DFT results

C7Si (P3m1) was studied in PET-OMAD-S (machine-learned potential), where its unit cell volume (8 atoms) equals 53.99 Å³.

Within r2SCAN+rVV10, tetragonal Cs2PbI3Br (I4mm, no. 107) is found to have a volume of the unit cell of 720.7 Å³, a number of atoms in the cell of 14 and a volume per atom of 51.48 Å³.

Within HSE06, NaClF2 (P63/mmc) is found to have a cell volume of 137.4 Å³ and a number of atoms in the cell of 8.

trigonal Si2CGe (P3m1, no. 156) was studied in PBEsol, where its unit cell volume (4 atoms) equals 59.93 Å³.

cubic Sc3GeC (Pm-3m, no. 221) was studied in TPSS, where its unit cell volume (Z = 1) equals 87.19 Å³.

Within LDA, TaV2Ge2 (P4/mbm) is found to have a unit cell volume of 141.9 Å³ and a number of atoms in the cell of 10.

ScAlN2 (Pmmn) was studied in MACE-MPA-0+D3(BJ) (machine-learned potential), where its unit-cell volume equals 78.41 Å³ and its number of atoms in the cell equals 8.

wolframite-type NaScW2O8 was studied in r²SCAN, where its unit cell volume equals 290.4 Å³ and its number of atoms in the cell equals 24.

Ba2AlVO6 (P4/mmm) was studied in PBE, where its volume of the conventional unit cell (Z = 1) equals 124.5 Å³.

Within PBEsol, monoclinic AuGe4P2 (C2/m, no. 12) is found to have a volume of the conventional unit cell (Z = 2) of 271.3 Å³ and a volume per atom of 19.38 Å³.

orthorhombic ordered Ta0.5Nb0.5As (Imm2, no. 44) was studied in PBEsol, where its volume of the conventional unit cell (8 atoms) equals 136.9 Å³.

rhombohedral ordered Sr0.5Ca0.5TiO3 (R3m, no. 160) was studied in MACE-MPA-0 (machine-learned potential), where its unit-cell volume (hexagonal axes) equals 365.0 Å³, its number of atoms in the cell equals 30 and its volume per atom equals 12.17 Å³.